Computed values

compound, space group, theory, remark, energy relative to the C2 order [meV/atom]
Mg₂Sn₂PAs₃, Cc, HSE12s, doubtful: it includes the strain energy of another functional's geometry, 42.25